r²SCAN predicts that the (110) tetragonal Zn3MnSe4 surface (I-42m) (ZnMnSe2-terminated, with Zn2Se2 beneath and, on the other side, Zn2Se2-terminated, with ZnMnSe2 beneath) has a surface energy averaged over both terminations of 0.44 J/m^2 and an average isotropic surface stress (positive = tensile) of 0.3 N/m.
r²SCAN predicts that the (110) surface of DyZn12 (I4/mmm) (ending in half a plane of Zn over 2 Zn and 2 Zn and, on the other side, ending in half a plane of Zn over 2 Zn and DyZn2) has a surface energy averaged over both terminations of 1.29 J/m^2 and an average isotropic surface stress (positive = tensile) of 1.5 N/m.
r²SCAN predicts that the (001) surface of La12YSn3 (P4/mmm) (ending in LaSn over 2 La, LaSn, 2 La and LaSn and, on the other side, ending in 2 La over LaY) has a surface energy averaged over both terminations of 0.73 J/m^2 and an average isotropic surface stress (positive = tensile) of 1.3 N/m.
r²SCAN gives the (100) monoclinic La2W2Si2C surface (C2/m) (La-terminated, with C beneath and, on the other side, Si-terminated, with W beneath) a surface energy averaged over both terminations of 1.93 J/m^2 and an average isotropic surface stress (positive = tensile) of 0.6 N/m.
r²SCAN predicts that the (10-10) hexagonal NdMgGa surface (P-62m) (Ga-terminated, with Nd beneath and, on the other side, Mg-terminated, with NdMgGa beneath) has a surface energy averaged over both terminations of 1.26 J/m^2 and an average isotropic surface stress (positive = tensile) of 0.7 N/m.
r²SCAN+rVV10 gives the (110) surface of MgSnAsP (Cc) (ending in half a plane of As over Mg and, on the other side, ending in half a plane of As over Mg, As and Sn) a surface energy averaged over both terminations of 0.89 J/m^2, an E_CBM − E_SS (lowest unoccupied surface state) of 0.34 eV and an average isotropic surface stress (positive = tensile) of 2.0 N/m.
r²SCAN predicts that the (110) orthorhombic LaPd4Sb surface (Cmmm) (LaPd-terminated, with Pd beneath and, on the other side, Pd-terminated, with PdSb beneath) has a surface energy averaged over both terminations of 1.26 J/m^2 and an average isotropic surface stress (positive = tensile) of 1.5 N/m.
r²SCAN+rVV10 gives the (102) tetragonal ordered AgIn0.5Ga0.5Se2 surface (I-4) (Se-terminated, with Ag2InGaSe2 beneath) a surface energy averaged over both terminations of 0.51 J/m^2, an energy of occupied surface states above the valence band maximum of 0.13 eV and an average isotropic surface stress (positive = tensile) of 0.4 N/m.
r²SCAN gives the (10-11) surface of Sc4As3Te (P63/mmc) (ending in Te over Sc, Sc, Sc, As, As, ScAs, Sc, Te, As and Sc and, on the other side, ending in Te over Sc, Sc, As, ScAs, Te, As and Sc) a surface energy averaged over both terminations of 1.09 J/m^2 and an average isotropic surface stress (positive = tensile) of 1.3 N/m.
r²SCAN+rVV10 gives the (100) tetragonal ordered Mg0.5Cd0.5Se surface (P-4m2) (MgSe-terminated, with CdSe beneath and, on the other side, CdSe-terminated, with MgSe beneath) a surface energy averaged over both terminations of 0.56 J/m^2, an energy of occupied surface states above the valence band maximum of 0.13 eV and an average isotropic surface stress (positive = tensile) of 0.2 N/m.
r²SCAN predicts that the (001) tetragonal FeCo3 surface (P4/mmm) (Co-terminated, with Co and Fe beneath and, on the other side, Co-terminated, with Fe beneath) has a surface energy averaged over both terminations of 2.58 J/m^2 and an average isotropic surface stress (positive = tensile) of 2.3 N/m.
r²SCAN+U gives the (11-20) rhombohedral Co3B7O13Cl boracite surface (terminated by a half-occupied layer of O, with B (out of B2O2), O, a half-occupied layer of Co2O2, a half-occupied layer of B, a half-occupied layer of Co2O2, O, BO2 (out of B2O2), a half-occupied layer of O and 4 O beneath) a surface energy averaged over both terminations of 1.11 J/m^2, an energy of occupied surface states above the valence band maximum of 0.68 eV, an E_CBM − E_SS (lowest unoccupied surface state) of 0.84 eV and an average isotropic surface stress (positive = tensile) of 0.2 N/m.